DFT results

C10H4Fe2O7S in No. 2 | r2SCAN+rVV10 | enthalpy of formation: -0.49 eV/atom
LaIrGe in No. 194 | r2SCAN | enthalpy of formation: -0.91 eV/atom
Cd4AsSe2I in Aem2 | HSE06 | atomic volume: 31.4 Å^3/atom
LiUO2(PO4) in P-1 | r2SCAN | hull distance: 0.0 meV per atom | atomisation energy per atom: 5.91 eV/atom | mass density: 4.66 g/cm3 | spin-orbit-corrected formation energy per atom: -2.874 eV/atom
orthorhombic Cu2GeSe3 in Imm2, +1% biaxial strain in the (010) plane | HSE12s | strain-induced change in total energy: 1.569 meV per atom | average in-plane stress (tensile positive): 1.141 GPa
C10H18CuN6S2 in No. 2 | r2SCAN+rVV10 | total magnetic moment per atom: 0.03 μ_B/atom
Sc4AuCu2Cd in R-3m | SevenNet-0 (machine-learned potential) | B_0: 85 GPa
Mn8CoNi3Al4 in No. 215 | r2SCAN | electronic density of states near the Fermi level (within about 0.4 eV): 0.857 states/eV per atom | spin polarisation near the Fermi level: -55.46 % | largest local magnetic moment (spin contribution): 3.519 μB
Bi5As4Te in No. 71, at 1 GPa | SevenNet-l3i5 (machine-learned potential) | atomic volume: 28.3 Å^3/atom
AlGa3AsSb3 in No. 25 | PBEsol | atomic volume: 27.1 Å^3/atom
AsS2 in No. 4, hole transport | HSE06+SOC | Seebeck coefficient S at T = 300 K and doping concentration 1e+18 cm⁻³: 520 μV/K | Seebeck coefficient S at T = 300 K and doping concentration 1e+19 cm⁻³: 323 μV/K | Seebeck coefficient S at T = 300 K and doping concentration 1e+20 cm⁻³: 143 μV/K | Seebeck coefficient S at T = 300 K and doping concentration 1e+21 cm⁻³: 43 μV/K
Li6Mn5O10 in No. 8 | r2SCAN+U shifted to the HSE06 gap | 589 nm refractive index along an indicatrix axis inclined at 43° to a: 1.84 | n at 589 nm along the indicatrix axis 45° from the crystallographic c axis: 2.07 | index of refraction for b-polarized light (589 nm): 2.88